DFT results

* BiRuTi2O6 (R3): SevenNet-l3i5 (machine-learned potential) softest optical mode frequency at q = 0 (negative if unstable) 57.70 cm-1
* Sc3PbC (scandium lead carbide) (Pm-3m, cubic): PBEsol mean density of states in a window of roughly ±0.2 eV centred on EF 0.503 states/eV per atom, modulus of rigidity (Hill average) 82.85 GPa, E_VRH 196.8 GPa, C11 229.9 GPa, C12 42.72 GPa, C44 76.38 GPa
* CsYTe2 (cesium yttrium telluride) (P3m1, trigonal): r2SCAN+rVV10 (remark: or more) mh* along the heaviest direction 50 m0
* SrBiO2Cl (Cmcm): r2SCAN+rVV10 mass per unit volume 6.17 g/cc, E_hull (compound itself excluded from the hull) -55 meV/atom, cohesive energy 4.57 eV per atom
* HfWN2 (P-6m2): PBEsol unit-cell parameter a 2.918 Å, length of lattice vector c 5.850 Å, mass per unit volume 15.03 g/cc, avg. NN distance rNN 2.189 Å
* Zn2STe (R3m): Stillinger-Weber (force field) average volume per atom 24.3 Å³ per atom
* Mn(NH3)S (P-1): r2SCAN+rVV10 calculated bandgap 2.55 eV
* Cs2AgBiCl6 double perovskite (Fm-3m): r²SCAN effective mass of electrons 0.39 m0